Calculated properties

Task: estimate the r2SCAN result for NaLa3Te4 [I4/mmm].
Answer: unit cell volume (Z = 2) 546.2 Å³

Task: estimate the r2SCAN result for michenerite (BiPdTe).
Answer: unit-cell volume (12 atoms) 304.1 Å³